First-principles data

AlCaF₆ (#225) by PET-MAD-S 1.6 (machine-learned potential) → unit cell volume 527.4 Å³, number of formula units Z 4
In₄AgCuAu₂Te₈ (#38) by DFT (r2SCAN) → unit cell volume (32 atoms) 1047 Å³, volume per atom 32.70 Å³
Mn2SeS (P-6m2) by hybrid DFT (HSE06) → unit cell volume (4 atoms) 75.52 Å³, volume per atom 18.88 Å³
GeSi₃C₃Sn (#6) by PET-OMat-S (machine-learned potential) → unit cell volume 113.5 Å³, number of atoms in the cell 8
PtLiCsSe₃ (#12) by vdW-DF-cx → unit cell volume 638.2 Å³, number of formula units Z 4, volume per atom 26.59 Å³
CuAuZr₄ (#65) by optPBE-vdW → unit cell volume (Z = 2) 247.6 Å³
Hf₄CN₃ (#139) by DFT (PBEsol) → unit cell volume (16 atoms) 184.8 Å³, volume per atom 11.55 Å³
KYSe2 (R3m) by DFT (r2SCAN) → unit cell volume (hexagonal axes) 352.0 Å³, number of atoms in the cell 12
dinickel silicide (#62) by PET-OMat-S (machine-learned potential) → unit cell volume 131.4 Å³, number of atoms in the cell 12
Ni₂W (#63) by SevenNet-0 (machine-learned potential) → unit cell volume 150.5 Å³, number of atoms in the cell 12
RhTeBr (C2/m) by rVV10 → unit cell volume 308.0 Å³, number of formula units Z 4
GaHgIr₂ (#225) by DFT (r2SCAN) → unit cell volume (16 atoms) 250.4 Å³, volume per atom 15.65 Å³